At the r2SCAN+rVV10 level, Li(XeF<sub>2</sub>)<sub>3</sub>(AsF<sub>6</sub>) [P2<sub>1</sub>] shows an elastic constant C<sub>11</sub> of 33.0 GPa, an elastic constant C<sub>12</sub> of 8.3 GPa, an elastic constant C<sub>13</sub> of 6.2 GPa, an elastic constant C<sub>22</sub> of 30.5 GPa, an elastic constant C<sub>23</sub> of 5.0 GPa and an elastic constant C<sub>33</sub> of 29.9 GPa.

According to r2SCAN+U, Co<sub>6</sub>O<sub>5</sub>F<sub>7</sub> [P1] has an elastic constant C<sub>45</sub> of 15.8 GPa, an elastic constant C<sub>46</sub> of 4.9 GPa and an elastic constant C<sub>56</sub> of 20.1 GPa.

At the r2SCAN+rVV10 level, strontium silver nitride (Sr<sub>8</sub>Ag<sub>2</sub>N) [C2/m] shows an elastic constant C<sub>11</sub> of 32.4 GPa, an elastic constant C<sub>12</sub> of 10.1 GPa, an elastic constant C<sub>13</sub> of 14.3 GPa, an elastic constant C<sub>22</sub> of 31.1 GPa, an elastic constant C<sub>23</sub> of 9.6 GPa and an elastic constant C<sub>33</sub> of 38.5 GPa.

At the r²SCAN level, Zr2GeSi [P21/m] shows an elastic constant C<sub>44</sub> of 137 GPa, an elastic constant C<sub>55</sub> of 85.6 GPa, an elastic constant C<sub>66</sub> of 74.8 GPa, an elastic constant C<sub>15</sub> of -28.0 GPa, an elastic constant C<sub>25</sub> of 17.5 GPa and an elastic constant C<sub>35</sub> of -4.2 GPa.